Computed values

## Cs3AsS4 (space group Pnma), interstitial S
r2SCAN+rVV10 with HSE06 band edges results
number of unpaired electrons (q = +2): 0.00
number of unpaired electrons (q = +1): 1
number of unpaired electrons (q = 0): 0.00
number of unpaired electrons (q = -1): 1
number of unpaired electrons (q = -2): 0.00

## MgGeN2 (space group Cm), Li on Mg's site, site 2a at 0.25 0 0.75
r2SCAN with HSE06 band edges results
remark: further charges may be stable
number of unpaired electrons (q = 0): 1
number of unpaired electrons (q = -1): 0.00

## SnB4O7 (space group Pmn21), In on Sn's site
r2SCAN with HSE06 band edges results
number of unpaired electrons (q = +1): 0.00
number of unpaired electrons (q = 0): 1
number of unpaired electrons (q = -1): 0.00

## Hf3O8Sr2 (space group C2/m), Hf antisite on the Sr site
r2SCAN with HSE06 band edges results
remark: further charges may be stable
number of unpaired electrons (q = +2): 0.00
number of unpaired electrons (q = +1): 1
number of unpaired electrons (q = -1): 1
number of unpaired electrons (q = -2): 0.00
number of unpaired electrons (q = -3): 1

## C16H16O5S (space group P-1), F substituting for O, crystallographic site 2i, (x, y, z) = (0.1, 0.23, 0.45)
r2SCAN+rVV10 with HSE06 band edges results
remark: further charges may be stable
number of unpaired electrons (q = +1): 0.00
number of unpaired electrons (q = 0): 1

## Bi2CaO4 (space group C2/m), Mn substituting for Ca
r2SCAN with HSE06 band edges results
remark: further charges may be stable
number of unpaired electrons (q = +2): 3
number of unpaired electrons (q = +1): 4
number of unpaired electrons (q = 0): 5

## RuAsSe (space group P21), As vacancy, site 2a at 0.35 0.63 0.38
r2SCAN with HSE06 band edges results
number of unpaired electrons (q = 0): 1
number of unpaired electrons (q = -1): 0.00

## B-Ta2O5 (space group C2/c), Sb on Ta's site
r2SCAN with HSE06 band edges results
number of unpaired electrons (q = +1): 1
number of unpaired electrons (q = 0): 0.00
number of unpaired electrons (q = -2): 0.00

## fergusonite yttrium niobate, O vacancy, Wyckoff position 8f (0.25, 0.47, 0.2)
r2SCAN with HSE06 band edges results
remark: further charges may be stable
number of unpaired electrons (q = +2): 0.00
number of unpaired electrons (q = +1): 1
number of unpaired electrons (q = 0): 0.00
number of unpaired electrons (q = -1): 1

## Cd3SSe2 (space group Cc), Cd vacancy, on the 4a site, fractional coordinates 0.02, 0.42, 0.01
r2SCAN+rVV10 with HSE06 band edges results
number of unpaired electrons (q = +2): 0.00
number of unpaired electrons (q = -1): 1
number of unpaired electrons (q = -2): 0.00

## O6Pt3Zn (space group Cmmm), F substituting for O, 4j site at (0, 0.15, 0.5)
r2SCAN with HSE06 band edges results
remark: further charges may be stable
number of unpaired electrons (q = +1): 0.00
number of unpaired electrons (q = 0): 1

## GeMg2N4Sn (space group Pmn21), Al substituting for Ge
r2SCAN with HSE06 band edges results
remark: further charges may be stable
number of unpaired electrons (q = 0): 1
number of unpaired electrons (q = -1): 0.00

## CdBe2Se3 (space group Fdd2), interstitial Be
r2SCAN with HSE06 band edges results
number of unpaired electrons (q = +2): 0.00
number of unpaired electrons (q = +1): 1
number of unpaired electrons (q = 0): 0.00
number of unpaired electrons (q = -1): 1
number of unpaired electrons (q = -2): 0.00

## magnesium scandium selenide spinel, Zn substituting for Sc
r2SCAN with HSE06 band edges results
remark: further charges may be stable
number of unpaired electrons (q = 0): 1
number of unpaired electrons (q = -1): 0.00

## Dy2OS2 (space group Pnma), O antisite on the S site, Wyckoff site 4c, atomic coordinates 0.4, 0.25, 0.01
r2SCAN with HSE06 band edges results
number of unpaired electrons (q = +1): 1
number of unpaired electrons (q = 0): 0.00

## α-silicon nitride, Mn substituting for Si, Wyckoff site 6c, atomic coordinates 0.08, 0.51, 0
r2SCAN with HSE06 band edges results
remark: further charges may be stable
number of unpaired electrons (q = +1): 2
number of unpaired electrons (q = 0): 3
number of unpaired electrons (q = -1): 4
number of unpaired electrons (q = -2): 5

## Ba3AlF9 (space group Pnma), La on Ba's site, site 4c at 0.05 0.25 0.1
r2SCAN with HSE06 band edges results
remark: further charges may be stable
number of unpaired electrons (q = +1): 0.00
number of unpaired electrons (q = 0): 1

## NiAs-type MgTe (space group P63/mmc), Cu on Mg's site
r2SCAN+rVV10 with HSE06 band edges results
remark: further charges may be stable
number of unpaired electrons (q = 0): 1
number of unpaired electrons (q = -1): 0.00

## MgCd4S5 (space group I-4), Li on Cd's site
r2SCAN+rVV10 with HSE06 band edges results
number of unpaired electrons (q = +1): 0.00
number of unpaired electrons (q = 0): 1
number of unpaired electrons (q = -1): 0.00

## Ba2O9P2Te (space group P-1), C substituting for O, crystallographic site 2i, (x, y, z) = (0.47, 0.7, 0.81)
r2SCAN with HSE06 band edges results
number of unpaired electrons (q = +4): 0.00
number of unpaired electrons (q = +2): 0.00
number of unpaired electrons (q = +1): 1
number of unpaired electrons (q = -1): 1
number of unpaired electrons (q = -2): 0.00

## AgMnO4 (silver permanganate) (space group P21/c), W substituting for Mn
r2SCAN with HSE06 band edges results
number of unpaired electrons (q = 0): 1
number of unpaired electrons (q = -1): 0.00

## Ba2CaWO6 (barium calcium tungstate) (space group I4/m), Ca antisite on the W site
r2SCAN with HSE06 band edges results
remark: further charges may be stable
number of unpaired electrons (q = -1): 1
number of unpaired electrons (q = -2): 0.00
number of unpaired electrons (q = -4): 0.00

## Cd2SnSiP4 (space group I-4), As on Si's site
r2SCAN with HSE06 band edges results
number of unpaired electrons (q = +1): 0.00
number of unpaired electrons (q = 0): 1
number of unpaired electrons (q = -1): 0.00

## thortveitite-type yttrium pyrosilicate, N substituting for O, Wyckoff site 2c, atomic coordinates 0, 0, 0.5
r2SCAN with HSE06 band edges results
number of unpaired electrons (q = +1): 2
number of unpaired electrons (q = 0): 1
number of unpaired electrons (q = -1): 0.00

## Cd4Al6MoO16 (space group I-43m), F on O's site, site 8c at 0.11 0.11 0.11
r2SCAN with HSE06 band edges results
number of unpaired electrons (q = +1): 0.00
number of unpaired electrons (q = 0): 1
number of unpaired electrons (q = -1): 0.00

## wurtzite gallium(III) nitride, interstitial Ru atom
r2SCAN with HSE06 band edges results
number of unpaired electrons (q = +3): 1
number of unpaired electrons (q = +2): 0.00
number of unpaired electrons (q = +1): 1

## C9H7AgN2 (space group P21), H vacancy, on the 2a site, fractional coordinates 0.45, 0.34, 0.78
r2SCAN+rVV10 with HSE06 band edges results
number of unpaired electrons (q = 0): 1
number of unpaired electrons (q = -1): 0.00

## Na2O2Pd (space group Immm), Na vacancy
r2SCAN with HSE06 band edges results
remark: further charges may be stable
number of unpaired electrons (q = 0): 1
number of unpaired electrons (q = -1): 0.00

## LiNbO3-type MgTiO3 (space group R3c), Li on Mg's site
r2SCAN with HSE06 band edges results
number of unpaired electrons (q = +3): 0.00
number of unpaired electrons (q = +2): 1
number of unpaired electrons (q = +1): 0.00
number of unpaired electrons (q = 0): 1
number of unpaired electrons (q = -1): 0.00

## Mg6O8Ti (space group Fm-3m), N substituting for O, 24e site (0.23, 0, 0)
r2SCAN with HSE06 band edges results
number of unpaired electrons (q = +1): 2
number of unpaired electrons (q = 0): 1
number of unpaired electrons (q = -1): 0.00

## CaP2O6 (calcium metaphosphate) (space group Cc), N substituting for O, on the 4a site, fractional coordinates 0.11, 0.1, 0.54
r2SCAN with HSE06 band edges results
number of unpaired electrons (q = 0): 1
number of unpaired electrons (q = -1): 0.00

## BeMgS2 (space group I-42d), Be antisite on the Mg site
r2SCAN with HSE06 band edges results
number of unpaired electrons (q = +2): 0.00
number of unpaired electrons (q = +1): 1
number of unpaired electrons (q = 0): 0.00